First-principles data

Formula; Space group; Theory; Result
BaIr intermetallic; P6_3/mmc, hexagonal; r²SCAN; "energy above the hull (EAH) 7 meV atom⁻¹; energy of cohesion 4.89 eV atom⁻¹; Fermi-level density of states 0.42 per eV per atom; bare electronic specific heat coefficient γ 1.96 mJ/(mol K²); mass per unit volume 9.03 g/cm^3; formation energy with SOC -0.291 eV atom⁻¹"
scandium arsenide Sc2As; Pnma, orthorhombic; r²SCAN; "energy above the hull (EAH) 41 meV atom⁻¹; energy of cohesion 4.71 eV atom⁻¹; Fermi-level density of states 0.52 per eV per atom; bare electronic specific heat coefficient γ 3.63 mJ/(mol K²); mass per unit volume 4.56 g/cm^3"
Al2 B2 Co5 Ge1; P4/mbm, tetragonal; r²SCAN; "energy above the hull (EAH) 35 meV atom⁻¹; energy of cohesion 5.02 eV atom⁻¹; Fermi-level density of states 0.30 per eV per atom; bare electronic specific heat coefficient γ 7.1 mJ/(mol K²); mass per unit volume 7.32 g/cm^3"
lanthanum magnesium iridium germanide LaMgIr2Ge2; P-3m1, trigonal; r²SCAN; "energy above the hull (EAH) 76 meV atom⁻¹; energy of cohesion 5.31 eV atom⁻¹; Fermi-level density of states 0.60 per eV per atom; bare electronic specific heat coefficient γ 8.52 mJ/(mol K²); mass per unit volume 10.08 g/cm^3; formation energy with SOC -0.692 eV atom⁻¹"
TaAgAl intermetallic; P2_1/m, monoclinic; r²SCAN; "energy above the hull (EAH) 84 meV atom⁻¹; energy of cohesion 4.94 eV atom⁻¹; Fermi-level density of states 0.46 per eV per atom; bare electronic specific heat coefficient γ 3.24 mJ/(mol K²); mass per unit volume 10.45 g/cm^3; formation energy with SOC -0.137 eV atom⁻¹"
Mg2Ag2Sn intermetallic; P4/mbm, tetragonal; r²SCAN; "energy above the hull (EAH) 77 meV atom⁻¹; energy of cohesion 2.58 eV atom⁻¹; Fermi-level density of states 0.31 per eV per atom; bare electronic specific heat coefficient γ 3.60 mJ/(mol K²); mass per unit volume 6.37 g/cm^3; formation energy with SOC -0.100 eV atom⁻¹"
LaPdPt2Ga2 intermetallic; P-3m1, trigonal; r²SCAN; "energy above the hull (EAH) 0.0 meV atom⁻¹; energy of cohesion 5.18 eV atom⁻¹; Fermi-level density of states 0.37 per eV per atom; bare electronic specific heat coefficient γ 5.16 mJ/(mol K²); mass per unit volume 11.43 g/cm^3; formation energy with SOC -0.983 eV atom⁻¹"
lithium lanthanum nickel phosphide LiLaNiP2; P4/nmm, tetragonal; r²SCAN; "energy above the hull (EAH) 22 meV atom⁻¹; energy of cohesion 4.53 eV atom⁻¹; Fermi-level density of states 0.25 per eV per atom; bare electronic specific heat coefficient γ 3.00 mJ/(mol K²); mass per unit volume 5.23 g/cm^3"
LaAuAl intermetallic; Imm2, orthorhombic; r²SCAN; "energy above the hull (EAH) 0.0 meV atom⁻¹; energy of cohesion 4.47 eV atom⁻¹; Fermi-level density of states 0.52 per eV per atom; bare electronic specific heat coefficient γ 3.66 mJ/(mol K²); mass per unit volume 8.48 g/cm^3; formation energy with SOC -0.848 eV atom⁻¹"
palladium platinum boride Pd2Pt5B2; P-1, triclinic; r²SCAN; "energy above the hull (EAH) 25 meV atom⁻¹; energy of cohesion 5.65 eV atom⁻¹; Fermi-level density of states 0.54 per eV per atom; bare electronic specific heat coefficient γ 11.43 mJ/(mol K²); mass per unit volume 15.77 g/cm^3; formation energy with SOC -0.181 eV atom⁻¹"
Nb2V3Ru intermetallic; R-3m, rhombohedral; r²SCAN; "energy above the hull (EAH) 0.0 meV atom⁻¹; energy of cohesion 5.78 eV atom⁻¹; Fermi-level density of states 0.72 per eV per atom; bare electronic specific heat coefficient γ 10.26 mJ/(mol K²); mass per unit volume 8.02 g/cm^3"
Eu2Ir3Ga9 intermetallic; Cmcm, orthorhombic; r²SCAN; "energy above the hull (EAH) 0.0 meV atom⁻¹; energy of cohesion 4.32 eV atom⁻¹; Fermi-level density of states 0.48 per eV per atom; bare electronic specific heat coefficient γ 16.0 mJ/(mol K²); mass per unit volume 10.49 g/cm^3; formation energy with SOC -0.660 eV atom⁻¹"
RuRhZnSn intermetallic; F-43m, cubic; r²SCAN; "energy above the hull (EAH) 2 meV atom⁻¹; energy of cohesion 4.45 eV atom⁻¹; Fermi-level density of states 0.28 per eV per atom; bare electronic specific heat coefficient γ 2.64 mJ/(mol K²); mass per unit volume 10.84 g/cm^3; formation energy with SOC -0.330 eV atom⁻¹"
MgIrZn2 intermetallic; I4/mmm, tetragonal; r²SCAN; "energy above the hull (EAH) 30 meV atom⁻¹; energy of cohesion 3.28 eV atom⁻¹; Fermi-level density of states 0.34 per eV per atom; bare electronic specific heat coefficient γ 3.16 mJ/(mol K²); mass per unit volume 10.09 g/cm^3; formation energy with SOC -0.322 eV atom⁻¹"
ScMgPd14 intermetallic; P4/mmm, tetragonal; r²SCAN; "energy above the hull (EAH) 18 meV atom⁻¹; energy of cohesion 4.29 eV atom⁻¹; Fermi-level density of states 1.05 per eV per atom; bare electronic specific heat coefficient γ 39.5 mJ/(mol K²); mass per unit volume 10.66 g/cm^3"
Y2MnAl3 intermetallic; P6_3/mmc, hexagonal; r²SCAN; "energy above the hull (EAH) 0.0 meV atom⁻¹; energy of cohesion 4.21 eV atom⁻¹; Fermi-level density of states 0.58 per eV per atom; bare electronic specific heat coefficient γ 8.22 mJ/(mol K²); mass per unit volume 4.31 g/cm^3"